DFT results

When the palladium gold germanide Pd$_{2}$AuGe$_{4}$ in R-3m, #166 is calculated with DFT-r2SCAN, the L* value is 84, the CIELAB red-green coordinate a* is -2, the b* is 0.00 and the C* is 2.

When InGa3P3Sb in P3m1 (+1.6% biaxial strain in the (11-20) plane, other dimensions held) is calculated with PET-OMat-S (machine-learned potential), the total energy per atom referenced to zero strain is 5.486 meV atom⁻¹ and the half-trace of the in-plane stress tensor (compression negative) is 2.167 GPa.

We ran DFT-r2SCAN on intermetallic Sc$_{4}$AgAuGa$_{2}$ in R-3m, #166 and found that its L* value is 73, its CIELAB red-green coordinate a* is -1, its b* is 1 and its C* is 2.

When the gold tantalum telluride Au$_{3}$TaTe$_{4}$ in P-43m, #215 is calculated with r²SCAN+rVV10, the Au phonon band center is 72 cm⁻¹, the Ta phonon band center is 131 cm⁻¹ and the Te phonon band center is 126 cm⁻¹.

We ran DFT-r2SCAN on ZrTaC in Pmmn and found that its volume is 15.6 Å³ per atom.

When intermetallic V$_{2}$Rh in C2/m, #12 is calculated with DFT-r2SCAN, the maximum ρλ over the transport axes is 28.5 ×10⁻¹⁶ Ω m².

We ran PBE0 on orthorhombic silicon(IV) sulfide and found that its calculated band gap is 5.01 eV.

We ran r²SCAN + SOC on electron transport in potassium lead oxide K$_{2}$Pb$_{2}$O$_{3}$ in I2$_{1}$3, #199 and found that its peak τ-scaled power factor σS²/τ at 300 K is 3.1 ×10¹⁰ W/(m K² s), its peak τ-scaled power factor σS²/τ at 600 K is 11 ×10¹⁰ W/(m K² s) and its peak τ-scaled power factor σS²/τ at 900 K is 21 ×10¹⁰ W/(m K² s).

When LiAuO2 in C2/m is calculated with DFT-PBEsol, the calculated lowest direct band-gap energy E$_{dir}$ is 1.544 eV.

We ran DFT-r2SCAN on the hafnium tin oxide Hf$_{2}$SnO$_{6}$ in Pbcn, #60 and found that its density is 8.68 g/cm3, its energy above the convex hull of competing phases is 39 meV atom⁻¹ and its cohesive energy E$_{c}$ is 6.79 eV per atom.

When Gd$_{4}$N$_{2}$S$_{3}$ in C2/m, #12 is calculated with DFT-r2SCAN, the maximum local magnetic moment is 6.84 μ_B, the spontaneous magnetization is 0.00 T and the energy of the lowest non-ferromagnetic order relative to the ferromagnetic state is -4 meV per magnetic atom.

We ran DFT-r2SCAN on tetragonal platinous sulfide (biaxial ε$_{∥}$ = -3%, (100) plane) and found that its softest optical mode frequency at q = 0 (negative if unstable) is 108.3 cm⁻¹.

We ran DFT-r2SCAN on BaAs2O6 in P63/mcm and found that its mean atoms-in-molecules (AIM) basin volume for Ba is 25.6 Å^3, its mean atoms-in-molecules (AIM) basin volume for As is 6.0 Å^3 and its mean atoms-in-molecules (AIM) basin volume for O is 14.0 Å^3.

When GdY2Mg3Ru2Pt in Amm2 is calculated with DFT-r2SCAN, the volume is 20.6 Å³ per atom.

When Ag$_{2}$VO$_{2}$(AsO$_{4}$) in P-1, #2 is calculated with DFT-r2SCAN, the shear modulus is 23.2 GPa, the elastic modulus is 62.1 GPa, the Poisson's ratio ν is 0.34, the density is 5.56 g/cm3, the incompressibility K is 53.7 GPa and the Ranganathan–Ostoja-Starzewski anisotropy index is 2.4.

When YTiO3Br in C2/m is calculated with r²SCAN + SOC, the electronic band gap at the r2SCAN+SOC level is 3.20 eV.

We ran DFT-r2SCAN on intermetallic Y$_{2}$NiPd in P2$_{1}$/m, #11 and found that its imaginary part of the interband dielectric function at 0.5 eV is 48, its imaginary part of the interband dielectric function at 0.75 eV is 44, its imaginary part of the interband dielectric function at 1 eV is 31, its imaginary part of the interband dielectric function at 1.25 eV is 28, its imaginary part of the interband dielectric function at 1.5 eV is 23 and its imaginary part of the interband dielectric function at 2 eV is 17.

When Ta6Co6Si in Cm is calculated with r²SCAN+DMFT at 600 K with a fixed double counting, the smaller of the magnetic-ion shares of the valence and conduction band edge states in DMFT, taken as 0 when no gap exists or a wide band sets it is 0.00 %.

We ran r²SCAN+U on Ag5Co3F12 in P-62m and found that its C$_{11}$ is 85.7 GPa, its C$_{12}$ is 55.5 GPa, its C$_{13}$ is 55.4 GPa, its C$_{33}$ is 109 GPa and its C$_{44}$ is 19.1 GPa.

We ran DFT-r2SCAN on the magnesium rhodium boride MgRhB in P6$_{2}$22, #180 and found that its plasma energy ħω_p is 2.05 eV, its √⟨v_F²⟩ is 3.00 ×10⁵ m/s, its ρ·λ is 37.2 ×10⁻¹⁶ Ω m², its ħω_p,min is 1.69 eV, its highest plasma frequency ω$_{p}$ in any direction is 2.21 eV and its resistivity–mean free path product along the best axis is 31.2 ×10⁻¹⁶ Ω m².

When Ti$_{3}$Se$_{2}$S$_{4}$ in P3m1, #156 is calculated with r²SCAN+rVV10, the imaginary part of the interband dielectric function at 3 eV is 5.9 and the imaginary part of the interband dielectric function at 5 eV is 9.6.

When Ca2In9Ga in P4/mmm is calculated with DFT-r2SCAN, the density is 6.46 g/cm3 and the incompressibility K is 42.3 GPa.

We ran DFT-PBEsol on In$_{4}$Al$_{2}$P$_{3}$Sb$_{3}$ in P3m1, #156 (uniaxial strain ∥ [11-20]: -1.6%) and found that its softest optical mode frequency at q = 0 (negative if unstable) is 25.45 cm⁻¹.

When Ag2ZnSiS2Te2 in C2 is calculated with DFT-HSE06 (remark: without LO-TO splitting), the highest-frequency Γ mode without LO–TO splitting is 496 cm⁻¹.

We ran DFT-r2SCAN on intermetallic Ca$_{2}$AgAu$_{4}$Sn$_{3}$ in P-4m2, #115 and found that its reflectivity (450 nm) is 51 %, its reflectivity (550 nm) is 62 %, its reflectivity (633 nm) is 59 % and its reflectivity (650 nm) is 59 %.

We ran DFT-HSE06 on the (0001) surface of hexagonal GaTe in P63/mmc (ending in Te over Ga, from the bulk band edges) and found that its conduction band minimum below the vacuum level is 3.96 eV.

When SiC (P63mc) is measured, the shear modulus is 195 GPa (α (mainly 6H), ceramic, hot-pressed, Al-based sintering aid, ultrasonic wave speeds) and the Young's modulus is 410 GPa (α (mainly 6H), ceramic, 99.3% dense, sintered with 3700 ppm B, minor graphite). We ran DFT-r2SCAN on 6H-SiC in P63mc and found that its shear modulus is 203 GPa and its elastic modulus is 469 GPa.

We ran r²SCAN+rVV10 with HSE06 band edges on the H interstitial in calcium actinium silver telluride CaAcAgTe$_{3}$ in P2$_{1}$/m, #11 (remark: further charges may be stable) and found that its (+/-) defect level above the top of the valence band is 0.92 eV and its (+/-) defect level below the bottom of the conduction band is 0.56 eV.

We ran HSE06 + SOC on positive charge carriers (holes) in cubic zirconium(IV) carbide and found that its Seebeck coefficient (1e+18 cm⁻³ doping, 600 K) is -15 μV/K, its Seebeck coefficient (1e+19 cm⁻³ doping, 600 K) is -15 μV/K, its Seebeck coefficient (1e+20 cm⁻³ doping, 600 K) is -15 μV/K and its Seebeck coefficient (1e+21 cm⁻³ doping, 600 K) is -7 μV/K.

When the strontium calcium oxide SrCa$_{5}$O$_{6}$ in C2/m, #12 (at T = 300 K) is calculated with DFT-r2SCAN, the heat-carrier mean free path (median) is 48 nm, the median v$_{g}$ of heat-carrying phonons is 4.1 km s⁻¹ and the median relaxation time τ of the heat carriers is 9.7 ps.

We ran DFT (LDA) on Na$_{2}$BeGeSb$_{2}$ in P3m1, #156 and found that its formation energy per atom is -0.16 eV per atom.

When Sc2MoO5 in C2/c is calculated with DFT-r2SCAN, the formation energy per atom is -3.09 eV per atom.